Computed values

At the DFT-r2SCAN level, Sc2Zn16In [R3m] shows an average interband ε₂ between 800 and 2500 nm of 46.
At the DFT-r2SCAN level, LaAuZnGe2 [I-4m2] shows an average interband ε₂ between 800 and 2500 nm of 31.
According to DFT-r2SCAN, Ti6Ir2N [C2/m] has an average interband ε₂ between 800 and 2500 nm of 36.
According to DFT-r2SCAN, ScNiRuP2 [I-4m2] has an average interband ε₂ between 800 and 2500 nm of 35.
At the DFT-r2SCAN level, Sc2ZrNi3 [Cmmm] shows an average interband ε₂ between 800 and 2500 nm of 20.
According to DFT-r2SCAN, CaIrGaAl3 [Pmma] has an average interband ε₂ between 800 and 2500 nm of 11.
At the DFT-r2SCAN level, La2Rh3IrP4 [P-4m2] shows an average interband ε₂ between 800 and 2500 nm of 26.
At the DFT-r2SCAN level, Mg3Ru2PdSn3 [P-62m] shows an average interband ε₂ between 800 and 2500 nm of 36.
At the DFT-r2SCAN level, Pd3CuAg2 [Cmmm] shows an average interband ε₂ between 800 and 2500 nm of 17.
At the DFT-r2SCAN level, Sc2PdSi3 [Fmmm] shows an average interband ε₂ between 800 and 2500 nm of 22.
According to DFT-r2SCAN, Hf3Ru2 [P4/mmm] has an average interband ε₂ between 800 and 2500 nm of 35.
According to DFT-r2SCAN, CaRhIrP2 [C2/m] has an average interband ε₂ between 800 and 2500 nm of 21.
According to DFT-r2SCAN, Zr8NS2 [C2/m] has an average interband ε₂ between 800 and 2500 nm of 41.
At the DFT-r2SCAN level, ordered Zr0.5Ti0.5Pt3 [P63/mmc] shows an average interband ε₂ between 800 and 2500 nm of 32.
According to DFT-r2SCAN, Zr4NiRu [I422] has an average interband ε₂ between 800 and 2500 nm of 53.
At the DFT-r2SCAN level, Pd6GeSi2 [P-62m] shows an average interband ε₂ between 800 and 2500 nm of 18.
According to DFT-r2SCAN, CuPdSe [C2/m] has an average interband ε₂ between 800 and 2500 nm of 30.
According to DFT-r2SCAN, Ti2GaSi [Amm2] has an average interband ε₂ between 800 and 2500 nm of 29.
According to DFT-r2SCAN, TaNi2B4 [Immm] has an average interband ε₂ between 800 and 2500 nm of 23.
At the DFT-r2SCAN level, Ca2ZnSi3 [Fmmm] shows an average interband ε₂ between 800 and 2500 nm of 15.
According to DFT-r2SCAN, Zr5Pb3Sb [P63/mcm] has an average interband ε₂ between 800 and 2500 nm of 32.
At the DFT-r2SCAN level, Mg2Au8Sn [Immm] shows an average interband ε₂ between 800 and 2500 nm of 55.
According to DFT-r2SCAN, La3Zr [I4/mmm] has an average interband ε₂ between 800 and 2500 nm of 64.
At the DFT-r2SCAN level, ordered Pd3In0.75Ga0.25 [P4/mmm] shows an average interband ε₂ between 800 and 2500 nm of 27.
At the DFT-r2SCAN level, La2Pd3Ge2 [C2/m] shows an average interband ε₂ between 800 and 2500 nm of 27.
According to DFT-r2SCAN, Hf3Ir2PdAl3 [P-62m] has an average interband ε₂ between 800 and 2500 nm of 23.
At the DFT-r2SCAN level, Sc5BeAl4 [P4/mmm] shows an average interband ε₂ between 800 and 2500 nm of 24.
At the DFT-r2SCAN level, LaAgGaAl2 [Imm2] shows an average interband ε₂ between 800 and 2500 nm of 27.
According to DFT-r2SCAN, Ba3Pd7In2 [R-3m] has an average interband ε₂ between 800 and 2500 nm of 25.
According to DFT-r2SCAN, BaNb2As2 [I4/mmm] has an average interband ε₂ between 800 and 2500 nm of 10.
According to DFT-r2SCAN, HfRu2RhB [P4/mmm] has an average interband ε₂ between 800 and 2500 nm of 17.
At the r2SCAN+rVV10 level, CoTeSe2 [P21/m] shows an average interband ε₂ between 800 and 2500 nm of 20.